crystal	symmetry	functional	result
WRuZn	P4/nmm, no. 129	r²SCAN	partial DOS of W 5d states at E_F per eV and W atom 0.39; partial DOS of Ru 4d states at E_F per eV and Ru atom 0.33; partial DOS of Zn 3d states at E_F per eV and Zn atom 0.003
Hf3Si	I-4, no. 82	r²SCAN	E_f -0.54 eV per atom